At the PET-MAD-S 1.6 (machine-learned potential) level, ordered Ta0.4Nb0.6N (Amm2) shows a unit cell volume (20 atoms) of 217.3 Å³ and a volume per atom of 10.86 Å³.
At the GGA-PBEsol level, SrGa3Al (I4mm) shows a unit cell volume of 208.4 Å³ and a number of atoms in the cell of 10.
According to GGA-PBEsol, SbTe3 (R3m) has a unit cell volume (hexagonal axes) of 359.4 Å³, a number of atoms in the cell of 12 and a volume per atom of 29.95 Å³.
At the r²SCAN level, HfZrAgH3 (P4/nmm) shows a unit cell volume of 136.4 Å³, a number of formula units Z of 2 and a volume per atom of 11.37 Å³.